We ran r2SCAN on TaNb14Rh in Cmmm and found that its plasma frequency is 5.82 eV, its rms Fermi velocity is 4.44 ×10⁵ m/s, its resistivity times mean free path is 7.02 ×10⁻¹⁶ Ω m², its lowest plasma frequency is 4.98 eV, its highest plasma frequency is 6.84 eV and its resistivity times mean free path along best axis is 5.10 ×10⁻¹⁶ Ω m².
When Cs3NpS4 in Cmmm is calculated with r2SCAN+rVV10, the electron mass (along c) is 2.2 m_e, the electron mass (along b) is 8.8 m_e and the electron mass (along a) is 39 m_e.
When Ta7W in Cmmm is calculated with HSE06, the density of states within about 0.2 eV of the Fermi level is 0.972 states/eV per atom.
When CrNi5 in P-62m is calculated with MACE-MPA-0 (machine-learned potential), the formation energy is 0.01 eV per atom.
We ran PET-MAD-S 1.6 (machine-learned potential) on MgSn2P2 in R-3m and found that its lowest optical phonon at the zone centre (negative if imaginary) is 68.31 cm⁻¹.
When Si2SeS3 in Cm is calculated with r2SCAN+rVV10, the bulk modulus is 16 GPa.
When Ca2MnIr3Ga4 in P-4m2 is calculated with r2SCAN, the states at Fermi level with spin-orbit coupling is 0.48 per eV per atom.
We ran derived from AMSET without the carriers' screening of phonons (r2SCAN's bands fitted to HSE06's, with spin-orbit coupling), and from the phonons' Boltzmann equation (r2SCAN) on ZnSnO2 in C2/m and found that its peak figure of merit with holes at 900 K for the lattice scaled from 300 K is 0.36.